formula  space group  theory  cell volume V [Å³]  number of atoms in the cell
K2PdS3  C2/m  HSE06  562.8  24
orthorhombic BN  Fmm2  r²SCAN+rVV10  71.20  8